First-principles data

We ran DFT-r2SCAN on MgAg3Zn2 (P4/mmm, no. 123) and found that its ε1 at 633 nm is -11 and its optical dielectric constant (imaginary part, 633 nm) is 5.2.
We ran DFT-r2SCAN on Mg5Pd3 (P-62m, no. 189) and found that its B0 is 83 GPa.
When NiGa2O4 (P4122) (at 300 K) is calculated with r2SCAN+U, the percentage ratio of third-order to harmonic forces under classical thermal sampling is 15, the % of heat-carrying phonon scattering from 4ph processes is 3 and the percentage of κ_lat carried by phonon coherences is 2.
When Rb2CdF4 (I4/mmm, no. 139) (-0.8% biaxial strain in the (001) plane) is calculated with DFT (LDA), the elastic strain energy is 0.778 meV per atom and the mean in-plane normal stress in the tension-positive convention is -0.912 GPa.
We ran DFT-r2SCAN on RhPtGa3 (Immm, no. 71) and found that its 11 component of the elastic stiffness tensor in Voigt notation is 188 GPa, its 12 component of the elastic stiffness tensor in Voigt notation is 145 GPa, its 13 component of the elastic stiffness tensor in Voigt notation is 128 GPa, its 22 component of the elastic stiffness tensor in Voigt notation is 198 GPa, its 23 component of the elastic stiffness tensor in Voigt notation is 120 GPa and its 33 component of the elastic stiffness tensor in Voigt notation is 223 GPa.
When LaSi2TaO8 (I-4m2) is calculated with DFT-PBEsol, the minimum optical phonon frequency ω_min at the Γ point (imaginary modes negative) is 89.03 cm^-1, the orientationally averaged electronic relative permittivity εr,∞ is 4.284, the long-wavelength index of refraction (isotropic average) is 2.070 and the optical birefringence (extraordinary minus ordinary) is 0.078.
When K on the Zr site in polar orthorhombic ZrO2 is calculated with r2SCAN with HSE06 band edges, the spectral width of the emission at T = 300 K (e⁻ capture, initial q = -2) is 0.76 eV.
When Bi2Cu5B4O14 (P-1, no. 2) is calculated with DFT-r2SCAN, the VBM offset between the two spin channels is 0.01 eV and the spin splitting between the conduction band edges is 0.04 eV.
We ran DFT-HSE06 on ordered Ni3Sb0.5As0.5 (P4/mmm, no. 123) and found that its magnitude of the largest Ni magnetic moment within atomic spheres is 0.86 μB and its magnitude of the largest As magnetic moment within atomic spheres is 0.12 μB.
When Immm Ti3B4(001) on P-4m2 InGaSb2(100) [zincblende (110)] is calculated with r2SCAN+rVV10, the minimum distance across the interface d_min is 2.47 angstrom and the interface dipole potential step ΔV is -0.57 eV.
When Dy3CuSiS7 (P63, no. 173) is calculated with DFT-r2SCAN, the Frohlich constant for electrons is 1.45, the electron polaron binding energy Ep is 46 meV, the electron-polaron mass m_pol is 0.95 m_e, the Fröhlich α (holes) is 1.90, the binding energy of the hole polaron is 60 meV and the effective mass of the hole polaron is 1.7 m_e.
When Au2Pd (I4/mmm) is calculated with AM05, the V/N is 16 Å3/atom.